Computed values

orthorhombic NaMgBr2Cl in Pnma
functional: r²SCAN
unit cell volume (Z = 4): 489.6 Å³
volume per atom: 24.48 Å³